Calculated properties

At the r2SCAN+U+rVV10 shifted to the HSE06 gap level, FrTiI3 (C2/m) shows a computed onset above band gap of 0.20 eV, an onset of direct absorption at 10 per μm of 4.30 eV, a direct absorption at 589 nm of 0.00 per μm and an efficiency of an ideal solar cell 0.5 μm thick by direct absorption of 11.5 %.
According to r2SCAN+rVV10, Rh(100) [Fm3̄m] on KZnF₃(100) [Pm3̄m] has a shortest distance across of 2.26 Å and an interface dipole of -0.0641 eV.
At the r²SCAN level, ZnTa4S8 (F-43m) shows a mean Bader charge (Zn) of 0.97 e, a mean Bader charge (Ta) of 1.82 e and a mean Bader charge (S) of -1.03 e.
According to r²SCAN, TaSiAs (P4/nmm) has an interband ε2 (3 eV) of 26 and an interband ε2 (5 eV) of 15.
At the r2SCAN+rVV10 with HSE06 band edges level, Cu₂MgSiSe₄(110) [Pmn2₁] on CaH₂(100) [Pnma] shows a valence offset (film less substrate) of 0.659 eV and a conduction offset (film less substrate) of -1.35 eV.
According to r²SCAN, Sc₃CuGa₂ (P4/mmm) has a unscreened plasma energy of free electrons of 3.46 eV, a least unscreened plasma energy over polarisations of 3.04 eV, a lowest plasmon of 13.95 eV, a sunlight absorbed by an opaque piece of 46 %, a daylight through a 10 nm film of 22 % and a width of hyperbolic range of 0.00 eV.
At the r2SCAN+rVV10 level, AgScP₂Se₆ (P3̄1c) shows a bulk modulus of 28 GPa.
According to r²SCAN, Na₄Bi₃MnS₈ (R3̄m) has a formation energy of -0.90 eV/atom.
At the r²SCAN level, K₂Ce(PO₄)₂ (I4₁/amd) shows a bulk over shear modulus of 3.26, a longitudinal sound speed of 5.67 km/s, a transverse sound speed of 2.65 km/s, a mean sound speed of 2.98 km/s, a Debye temperature of 352 K and a minimum lattice thermal conductivity of 0.96 W/(m K).
According to r2SCAN+rVV10, KMgAuTe2 (Cmme) has an energy above hull of 37 meV/atom, a cohesive energy of 3.12 eV/atom, a density of 5.33 g/cm³ and a formation energy with spin-orbit coupling of -0.795 eV/atom.
At the r²SCAN level, LaPt₂In (Amm2) shows a formation energy of -1.00 eV/atom.
At the r²SCAN level, Ni₅PtAl₂ (Pbam) shows a states at the Fermi level of 0.48 per eV per atom.
At the r2SCAN+rVV10 level, matlockite-type barium bromide fluoride (remark: without LO-TO splitting) shows a highest zone-center phonon frequency of 271 cm-1.
At the r2SCAN+rVV10 level, Ba5PbS6 (C2/m) shows a mean Bader charge (Ba) of 1.46 e, a mean Bader charge (Pb) of 1.04 e and a mean Bader charge (S) of -1.39 e.
At the r2SCAN+rVV10 level, Ag₂ThI₈ (C2/m) shows an energy above hull of 45 meV/atom, a cohesive energy of 2.90 eV/atom, a density of 5.18 g/cm³ and a formation energy with spin-orbit coupling of -0.679 eV/atom.
According to HSE, vanadium-site molybdenum in α-zinc pyrovanadate (C2/c) (remark: further charges may be stable) has a transition level above valence band (+1/0) of 3.11 eV and a transition level below conduction band (+1/0) of 0.92 eV.
At the r²SCAN level, Cs₄H₄TeSSe₂ (Cm) shows a bulk modulus of 9 GPa.
According to r2SCAN with HSE06 band edges, germanium-site phosphorus in Ge₃Si₁₃ (P1) (1a site, fractional coordinates 0, 0, 0, growth limit where the defect forms most readily) (remark: further charges may be stable) has a formation energy with Fermi level in mid gap of 0.31 eV.
According to PBE0-1/3, HgMg₂Zn₂SeTe₄ (Cm) has a computed band gap of 2.24 eV.
At the HSE level, NaSO4 (P-1) shows a computed band gap of 6.70 eV.
According to r²SCAN, La₂Ir₂In (Immm) has an absorption of a small sphere in water (400 to 700 nm) of 13 μm²/μm³ and an absorption of a small sphere in water (700 to 1350 nm) of 6.1 μm²/μm³.
At the PET-OMAD-S (machine-learned potential) level, CaZn₄Te₅ (I4̄m2) (remark: without LO-TO splitting) shows a highest zone-center phonon frequency of 245 cm-1.
At the r²SCAN level, cubic antiperovskite Mn₃InN shows a density of 7.09 g/cm³, an energy above competing phases of -21 meV/atom, a cohesive energy of 3.71 eV/atom and a states at Fermi level of 0.52 per eV per atom.
At the r²SCAN level, the (001) surface of CdAs₂ (cadmium diarsenide) (P2₁/c) (8.2 Å slab) shows a mean distance to the nearest neighbour of 2.464 Å, a distance between the film's outermost nuclei of 6.811 Å and a shortest distance between two atoms of 2.392 Å.